{"compound": "monoclinic ordered Ta0.25Nb0.75As0.5P0.5", "space_group": "Cm", "method": "PET-OMat-S+D3(BJ) (machine-learned potential)", "volume [Å³/atom]": 16.4}
{"compound": "tetragonal Pt2Ni3Al5", "space_group": "P4/mmm", "method": "r2SCAN+rVV10", "density of states within about 0.2 eV of the Fermi level [states/eV per atom]": 0.376}
{"compound": "monoclinic Na3CrNp2N6", "space_group": "C2/m", "method": "DFT (r2SCAN)", "cohesive energy [eV/atom]": 4.60, "density [g/cm³]": 7.18, "formation energy with spin-orbit coupling [eV/atom]": -0.968}
{"compound": "orthorhombic Hg2ZnTe2S(110) surface", "space_group": "Cmc21", "method": "r2SCAN+rVV10", "surface energy [J/m2]": 0.29}
{"compound": "CuNiF4", "space_group": "P21/c", "system": "at 600 K", "method": "r2SCAN+U", "cubic forces at classical thermal displacements percent of harmonic": 28, "four phonon percent of heat carrying phonons scattering": 17, "tunnelling percent of conductivity": 22}
{"compound": "monoclinic SrN(110) surface", "space_group": "C2/m", "system": "d_slab = 9.0 Å", "method": "DFT (LDA)", "calculated band gap [eV]": 0.00}
{"compound": "monoclinic C14H13IN2O5", "space_group": "Cc", "method": "hybrid DFT (HSE06)", "calculated least direct gap [eV]": 4.04, "calculated band gap with spin-orbit coupling [eV]": 3.97, "calculated least direct gap with spin-orbit coupling [eV]": 3.98}
{"compound": "monoclinic CaNiTi2O6", "space_group": "C2/c", "method": "r2SCAN+U", "net magnetic moment [μB/atom]": 0.20}